When tetragonal U₄Al₇Si₅ in I4/mmm is calculated with r2SCAN meta-GGA, the silicon 3p occupation number per atom is 2.4 and the silicon 3p band centre (filled states only, Fermi level at zero) is -3.25 eV.
We ran HSE06 hybrid DFT on Rb2Zn3PtF12 in R-3m and found that its calculated band-gap energy is 4.0 eV.
When an O dopant on a N site (ON) in orthorhombic Zn₂TaN₃ in Cmc2₁ (8b site (0.16, 0.17, 0.38)) is calculated with r2SCAN with HSE06 band edges, the number of unpaired electrons in the +1 charge state is 0.00, the number of unpaired electrons in the 0 charge state is 1 and the number of unpaired electrons in the -1 charge state is 0.00.
We ran DD-RSH-CAM on interstitial H in Sr3CaO4 in Cmmm and found that its (-1/+1) defect level above the top of the valence band is 4.62 eV and its (-1/+1) defect level below the bottom of the conduction band is 1.81 eV.
We ran r2SCAN+rVV10 on orthorhombic NH₄ScF₄ in Pnma and found that its electron band mass is 2.40 m0.
When tetragonal Ba₂Pt₃AuZn₄ in P4̄m2 is calculated with r2SCAN meta-GGA, the distance between the nearest platinum and zinc atoms is 2.58 Å, the distance between the nearest gold and zinc atoms is 2.61 Å and the distance between the nearest barium and platinum atoms is 3.40 Å.
We ran HSE06 hybrid DFT on monoclinic C₂H₄N₄O in P2₁/c and found that its calculated min. direct gap is 5.39 eV and its calculated Eg (with SOC) is 5.39 eV.
When orthorhombic CsNp₂S₅ in Immm is calculated with r2SCAN+rVV10, the E_f is -1.6 eV per atom.